We ran DFT-r2SCAN on AlN$_{8}$Ta$_{7}$ in #225 and found that its rigidity modulus is 129 GPa, its Young's modulus E is 343 GPa, its Poisson's ratio σ is 0.33, its crystallographic density D$_{x}$ is 14.1 g/cc, its K is 338 GPa and its universal elastic anisotropy index is 2.8.